With r2SCAN, we obtain for Zr₂AuCu (Pmm2) a crystal density of 9.904 g/cc, an average nearest-neighbor distance ⟨d_NN⟩ of 2.830 Å, a cell parameter a of 3.224 Å, a lattice constant b of 4.630 Å, a cell parameter along the c axis of 4.976 Å and a ⟨d_NN⟩ (Cu site, 12-fold coordination) of 2.973 Å.
With r2SCAN with HSE06 band edges, we obtain for a C_N center in ordered In₀.₂₅Ga₀.₇₅N (P4̄3m) a ZPL (h⁺ capture at q = -1) of 1.25 eV, a structural relaxation energy after a defect of charge -1 captures a hole of 0.32 eV, an average phonon energy ⟨ħω⟩ for hole trapping at a defect of charge -1 of 52 meV, a lower-bound estimate of the Huang–Rhys parameter S for hole trapping in charge state -1 of 6.1, a classical hole capture barrier from the configuration coordinate diagram (initial charge -1) of 0.67 eV and a free-to-bound emission peak (radiative hole capture, initial q = -1) of 0.93 eV.
Calculations on tellurium trioxide (TeO₃) (Pnnm) with r2SCAN+rVV10 yield a crystal density of 6.25 g/cc and a cohesive energy of the solid of 3.73 eV per atom. Experimentally, TeO3 (α) has a density of 5.08 g/cm³.
Calculations on CrAu₃ (I4/mmm) with r2SCAN with spin–orbit coupling yield a MAE density of 1.00 MJ/m³.